Calculated properties

rocksalt HfC (space group Fm3̄m, No. 225) by HSE06 hybrid DFT → magnetic moment 0.00 μB per atom